First-principles data

crystal & symmetry & functional & result \\
\hline
TiSiO4 & C2 & PBEsol & cell volume 434.7 Å³; number of formula units Z 4 \\
tetragonal LuTaO$_{4}$ & #88 & r2SCAN & cell volume 286.3 Å³; number of formula units Z 4 \\
cubic ordered Al$_{0.25}$In$_{0.75}$P & #215 & PBE & cell volume 200.3 Å³; number of atoms in the cell 8 \\
tetragonal LuBiO$_{4}$ & #90 & B3LYP & cell volume 312.0 Å³; number of atoms in the cell 24; volume per atom 13.00 Å³ \\